First-principles data

Calculations on Fm-3m ThO2(110)/F-43m ZnS(110) with r²SCAN+rVV10 yield a work of interfacial separation of 1.30 J/m², a smallest cross-interface atomic separation of 1.99 angstrom and a dipole-induced potential shift at the interface of -3.08 eV.